1. LiMg2Hg [Fm-3m]: WC volume of the conventional unit cell 305.1 Å³, number of formula units Z 4